With HSE06+D3, we obtain for C13H12Cl2N2OZn (P-1) (remark: doubtful) a mh* (harmonic average over directions) of 6.596 m_e.
With r2SCAN, we obtain for LiMgFeO3 (lithium magnesium iron oxide) (Imm2) (under uniaxial strain of +1.5% in the [001] direction) (remark: doubtful) a mh* (harmonic average over directions) of 1.507 m_e.
Calculations on C8H18N2O4 (C2/m) (at 1 GPa) with HSE06+D3(BJ) (remark: doubtful) yield a mh* (harmonic average over directions) of 3.310 m_e.
With LDA, we obtain for alpha-B (R-3m) (+1.6% biaxial strain in the (11-20) plane) a mh* (harmonic average over directions) of 0.304 m_e. When unstrained B (β-rhombohedral, R-3m) is measured, the hole mass is 1.8 m_e.
Calculations on In2Al3As3Sb2 (Imm2) with MS2 yield a mh* (harmonic average over directions) of 0.179 m_e.
With LDA, we obtain for Hg3Zn5S7Se (P3m1) a mh* (harmonic average over directions) of 0.236 m_e.
Calculations on Cd2Zn2Se3Te (C2) (under biaxial strain of +1% in the (001) plane) with r2SCAN yield a mh* (harmonic average over directions) of 0.239 m_e, a ΔE vs. the undeformed cell of 1.078 meV atom⁻¹ and a ⟨σ∥⟩ (tension positive) of 0.726 GPa.
Calculations on BaSrCa2O4 (barium strontium calcium oxide) (P4/mmm) with r2SCAN (remark: doubtful) yield a mh* (harmonic average over directions) of 0.821 m_e.
With optB88-vdW, we obtain for SrZrGe2O7 (C2) a mh* (harmonic average over directions) of 2.190 m_e.
With AM05, we obtain for LaAlF6 (lanthanum aluminum fluoride) (R-3) (remark: doubtful) a mh* (harmonic average over directions) of 6.155 m_e.
With LDA, we obtain for Pb3Ga2O6 (lead gallium oxide) (I4/mmm) (remark: doubtful) a mh* (harmonic average over directions) of 0.915 m_e.
Calculations on HfPtSi (hafnium platinum silicide) (F-43m) with SCAN+rVV10 yield a mh* (harmonic average over directions) of 0.544 m_e.
With AM05, we obtain for CsK2AsO4 (I-42m) (remark: doubtful) a mh* (harmonic average over directions) of 3.593 m_e.
With LDA, we obtain for Na2FeC5N6H4O3 (Pnnm) (under biaxial strain of -1% in the (001) plane) (remark: doubtful) a mh* (harmonic average over directions) of 5.303 m_e.
Calculations on C4H8N10O8 (P-1) with rVV10 (remark: doubtful) yield a mh* (harmonic average over directions) of 5.138 m_e.
Calculations on LiSc2BiO6 (lithium scandium bismuth oxide) (R3) (under biaxial strain of -0.75% in the (0001) plane) with AM05 yield a mh* (harmonic average over directions) of 2.004 m_e.